{"compound": "Al2Co3Si", "space_group": "P4/mmm, tetragonal", "system": "NSP calculation", "method": "LDA", "remark": "doubtful: it includes the strain energy of another functional's geometry", "energy relative to the ferromagnetically initialized state [meV per Co atom]": 0.17}